Q: What does r2SCAN give for yttrium oxytelluride (Y<sub>2</sub>O<sub>2</sub>Te) (I4/mmm)?
A: The electron effective mass m<sub>n</sub>* (density of states) is 3.6 m_e, the effective density of states for electrons at T = 300 K is 1.7e+20 per cm³, the energy offset of the second conduction band from the first is 1.38 eV, the m<sub>h</sub>* is 0.46 m_e, the m<sub>h</sub>* (DOS) is 2.9 m_e and the N<sub>V</sub> (300 K) is 1.2e+20 per cm³.

Q: What does r²SCAN+rVV10 give for Br4 Fr2 Tl1 (I4/mmm)?
A: The T<sub>vis</sub> of a 10 nm film is 86 %, the hyperbolic bandwidth is 1.00 eV and the mean imaginary dielectric constant ε₂ due to interband transitions at wavelengths of 800 to 2500 nm is 0.00.

Q: What does r²SCAN with HSE06 band edges give for Al at the Mg position in As1 Cu1 Mg1 (P4/nmm) (remark: further charges may be stable)?
A: The transition level ε(0/+1) measured from the VBM is 0.22 eV and the transition level ε(0/+1) measured down from the CBM is 0.01 eV.

Q: What does r2SCAN give for Ti2Pd9Al (P4/mmm)?
A: The E<sub>f</sub> is -0.66 eV atom⁻¹.

Task: estimate the r²SCAN with HSE06 band edges result for an O interstitial in Ca1 O2 Zn1 (Pna2<sub>1</sub>) (under the most favorable growth conditions for the defect).
Answer: defect formation energy ΔH<sub>D</sub>,q (q = +1, E<sub>F</sub> = E<sub>V</sub>) 2.19 eV, defect formation energy ΔH<sub>D</sub>,q (q = 0, E<sub>F</sub> = E<sub>V</sub>) 2.08 eV, defect formation energy ΔH<sub>D</sub>,q (q = -1, E<sub>F</sub> = E<sub>V</sub>) 4.05 eV and defect formation energy ΔH<sub>D</sub>,q (q = -2, E<sub>F</sub> = E<sub>V</sub>) 6.36 eV

Task: estimate the r²SCAN+rVV10 result for melt-quenched amorphous Si<sub>13</sub>C<sub>65</sub>H<sub>22</sub> (2.106 g/cm3) (remark: a learned potential made the glass).
Answer: harmonic phonon specific heat at 100 K 0.204 J/g·K, harmonic phonon specific heat at 150 K 0.371 J/g·K, harmonic phonon specific heat at 200 K 0.539 J/g·K, harmonic phonon specific heat at 250 K 0.699 J/g·K, harmonic phonon specific heat at 300 K 0.848 J/g·K and harmonic phonon specific heat at 400 K 1.10 J/g·K

Task: estimate the HSE06 result for Bi6 Br4 O6 Te1 (Amm2).
Answer: volume per atom 22.6 Å³ per atom

Task: estimate the r²SCAN+rVV10 result for melt-quenched amorphous Ge<sub>11</sub>Se<sub>66</sub>Te<sub>23</sub> (remark: a learned potential made the glass; this method failed its lab check; its conductivities tend to be low).
Answer: k<sub>AF</sub> (T = 300 K) 0.127 W/mK and thermal diffusivity at 300 K 0.103 mm²/s